stannite-type CuZn2InS4 by DFT (r2SCAN) => magnetic moment 0.00 μB/formula unit
Fe2O(SO4)2 (C2/m, #12) by r2SCAN+U => total magnetic moment 0.00 μB per formula unit
Ni14PtCu (Amm2) by DFT (r2SCAN) => total spin moment 10.28 μB/formula unit
CaNi3Ga2 (P6/mmm, #191) by DFT (r2SCAN) => magnetic moment per formula unit 0.00 μB
Ti2Si2O7 (C2/m, #12) by r2SCAN+rVV10 => total magnetic moment 0.00 μB per formula unit
MgAg2Cd (Fm-3m, #225) by DFT (r2SCAN) => total spin moment per formula unit 0.00 μB
Na2Ca(CO3)2 (P1, #1) by DFT (PBEsol) => total magnetic moment 0.00 μB/formula unit
NaCuF3 (P21/c) by DFT (r2SCAN) => net moment 0.00 μB per formula unit
CsSnIBr2 (P4/mbm) by DFT (r2SCAN) => net magnetic moment 0.00 μB per formula unit
Co4Ti3Mn (Im-3m, #229) by DFT (PBEsol) => total spin moment per formula unit 6.16 μB
MnCo2Ge (I4/mmm, #139) by r2SCAN+rVV10 (remark: another spin order may be lower) => total spin moment per formula unit 5.02 μB
FrCuPaSe3 (Cmcm) by r2SCAN+rVV10 => net magnetic moment 0.00 μB/formula unit
Y2NiSi3 (C2221, #20) by DFT (r2SCAN) => net moment per formula unit 0.00 μB
U2SbTe (R-3m, #166) by r2SCAN+rVV10 => net magnetic moment 5.90 μB per formula unit
Li2CuN (P63/mmc, #194) by hybrid DFT (HSE06) => total magnetic moment 0.00 μB per formula unit
Cr4Ru8Be3Sn (Pm-3m, #221) by DFT (PBEsol) (remark: another spin order may be lower) => net moment 2.56 μB/formula unit